Calculated properties

r²SCAN+rVV10 predicts that Ba<sub>2</sub>AsH (space group P4/nmm) has a magnetic moment per formula unit of 0.00 μB. r2SCAN meta-GGA predicts that Ir5CoAl4 (space group P4/mmm) (remark: other calculations of this phase find no net moment) has a net magnetic moment per f.u. of 3.01 μ_B. HSEsol predicts that ZnSc<sub>2</sub>S<sub>4</sub> (space group Fd-3m) has a magnetic moment of 0.00 μB/formula unit. r²SCAN+rVV10 gives Ba<sub>4</sub>Pt<sub>2</sub>Si (space group I-42d) a total spin moment per formula unit of 0.00 μB.